DFT results

DFT-r2SCAN run on Ti9ZnAl2 [P4/mmm] finished: avg. Bader charge (Ti) = 0.48 e, avg. Bader charge (Zn) = -1.56 e, avg. Bader charge (Al) = -1.37 e
DFT-r2SCAN run on Li3Ac2InPb4 [P-4m2] finished: avg. Bader charge (Li) = 0.85 e, avg. Bader charge (Ac) = 1.60 e, avg. Bader charge (In) = -0.15 e, avg. Bader charge (Pb) = -1.40 e
DFT-r2SCAN run on TiPtSi [F-43m] finished: avg. Bader charge (Ti) = 1.60 e, avg. Bader charge (Pt) = -1.92 e, avg. Bader charge (Si) = 0.33 e
DFT-r2SCAN run on stannite-type Cu2HgGeS4 finished: avg. Bader charge (Cu) = 0.55 e, avg. Bader charge (Hg) = 0.59 e, avg. Bader charge (Ge) = 1.35 e, avg. Bader charge (S) = -0.76 e
DFT-r2SCAN run on Zr2Ir2Ga [C2/c] finished: avg. Bader charge (Zr) = 1.67 e, avg. Bader charge (Ir) = -1.60 e, avg. Bader charge (Ga) = -0.15 e
DFT-r2SCAN run on CaRh2B2N [I4/mmm] finished: avg. Bader charge (Ca) = 1.48 e, avg. Bader charge (Rh) = -0.48 e, avg. Bader charge (B) = 0.84 e, avg. Bader charge (N) = -2.21 e
r2SCAN+U run on CaMn2O4 [P21/m] finished: avg. Bader charge (Ca) = 1.61 e, avg. Bader charge (Mn) = 1.77 e, avg. Bader charge (O) = -1.29 e
DFT-r2SCAN run on V7Ga3H2 [Cmmm] finished: avg. Bader charge (V) = 0.58 e, avg. Bader charge (Ga) = -0.89 e, avg. Bader charge (H) = -0.70 e
DFT-r2SCAN run on FeIr3 [Pmmm] finished: avg. Bader charge (Fe) = 0.77 e, avg. Bader charge (Ir) = -0.26 e
r2SCAN+rVV10 run on TlCaInCl6 [P-31c] finished: avg. Bader charge (Tl) = 0.80 e, avg. Bader charge (Ca) = 1.60 e, avg. Bader charge (In) = 1.75 e, avg. Bader charge (Cl) = -0.69 e
r2SCAN+U run on K2Fe(CO3)(PO4) [P21/m] finished: avg. Bader charge (K) = 0.88 e, avg. Bader charge (Fe) = 1.99 e, avg. Bader charge (C) = 2.37 e, avg. Bader charge (P) = 3.87 e, avg. Bader charge (O) = -1.43 e
r2SCAN+rVV10 run on Rb7O2I3 [Cmmm] finished: avg. Bader charge (Rb) = 0.78 e, avg. Bader charge (O) = -1.51 e, avg. Bader charge (I) = -0.82 e
DFT-r2SCAN run on BiAl2BO6 [C2/c] finished: avg. Bader charge (Bi) = 2.07 e, avg. Bader charge (Al) = 2.57 e, avg. Bader charge (B) = 2.45 e, avg. Bader charge (O) = -1.61 e
r2SCAN+U run on Ba2FePtO6 [Fm-3m] finished: avg. Bader charge (Ba) = 1.59 e, avg. Bader charge (Fe) = 1.92 e, avg. Bader charge (Pt) = 1.76 e, avg. Bader charge (O) = -1.14 e
DFT-r2SCAN run on Nb4AgGaC2 [P-6m2] finished: avg. Bader charge (Nb) = 1.29 e, avg. Bader charge (Ag) = -0.69 e, avg. Bader charge (Ga) = -0.69 e, avg. Bader charge (C) = -1.89 e
DFT-r2SCAN run on PtZn5 [C2/m] finished: avg. Bader charge (Pt) = -1.13 e, avg. Bader charge (Zn) = 0.23 e
DFT-r2SCAN run on TiCoRh4Zn2 [P4/mmm] finished: avg. Bader charge (Ti) = 1.56 e, avg. Bader charge (Co) = 0.49 e, avg. Bader charge (Rh) = -0.69 e, avg. Bader charge (Zn) = 0.35 e
DFT-r2SCAN run on Ba6MgAg2 [Immm] finished: avg. Bader charge (Ba) = 0.78 e, avg. Bader charge (Mg) = -1.58 e, avg. Bader charge (Ag) = -1.42 e
DFT-r2SCAN run on Pd3PtSi2 [Pmc21] finished: avg. Bader charge (Pd) = -0.43 e, avg. Bader charge (Pt) = -0.66 e, avg. Bader charge (Si) = 0.98 e
DFT-r2SCAN run on Pd8AlSi2 [C2/m] finished: avg. Bader charge (Pd) = -0.48 e, avg. Bader charge (Al) = 1.88 e, avg. Bader charge (Si) = 0.99 e
DFT-r2SCAN run on CuBO2 [I-42d] finished: avg. Bader charge (Cu) = 0.69 e, avg. Bader charge (B) = 2.44 e, avg. Bader charge (O) = -1.57 e
DFT-r2SCAN run on Pt3V2S8 [Pbam] finished: avg. Bader charge (Pt) = 0.25 e, avg. Bader charge (V) = 1.57 e, avg. Bader charge (S) = -0.49 e
DFT-r2SCAN run on Mg5AuZn4 [P4/mmm] finished: avg. Bader charge (Mg) = 1.56 e, avg. Bader charge (Au) = -1.89 e, avg. Bader charge (Zn) = -1.48 e
DFT-r2SCAN run on Hf3Cu2Zn7 [R-3m] finished: avg. Bader charge (Hf) = 1.28 e, avg. Bader charge (Cu) = -0.50 e, avg. Bader charge (Zn) = -0.41 e
DFT-r2SCAN run on Ti5FeZn4 [P4/mmm] finished: avg. Bader charge (Ti) = 1.14 e, avg. Bader charge (Fe) = -1.36 e, avg. Bader charge (Zn) = -1.08 e
DFT-r2SCAN run on lanthanum dioxycarbonate [Ama2] finished: avg. Bader charge (La) = 2.18 e, avg. Bader charge (C) = 2.36 e, avg. Bader charge (O) = -1.34 e
DFT-r2SCAN run on K2BiNpO6 [Fm-3m] finished: avg. Bader charge (K) = 0.87 e, avg. Bader charge (Bi) = 2.06 e, avg. Bader charge (Np) = 2.90 e, avg. Bader charge (O) = -1.12 e
DFT-r2SCAN run on Au2ZnSn [P21/m] finished: avg. Bader charge (Au) = -0.64 e, avg. Bader charge (Zn) = 0.53 e, avg. Bader charge (Sn) = 0.74 e
DFT-r2SCAN run on LiBa3Tc2O9 [P-3m1] finished: avg. Bader charge (Li) = 0.92 e, avg. Bader charge (Ba) = 1.61 e, avg. Bader charge (Tc) = 2.36 e, avg. Bader charge (O) = -1.16 e
r2SCAN+rVV10 run on GdYPBr2 [P3m1] finished: avg. Bader charge (Gd) = 1.69 e, avg. Bader charge (Y) = 1.82 e, avg. Bader charge (P) = -2.01 e, avg. Bader charge (Br) = -0.75 e
DFT-r2SCAN run on CaMg2Ga2 [I4/mmm] finished: avg. Bader charge (Ca) = 1.39 e, avg. Bader charge (Mg) = 1.38 e, avg. Bader charge (Ga) = -2.08 e
DFT-r2SCAN run on BaCuIn6 [P4/mmm] finished: avg. Bader charge (Ba) = 1.22 e, avg. Bader charge (Cu) = -0.38 e, avg. Bader charge (In) = -0.14 e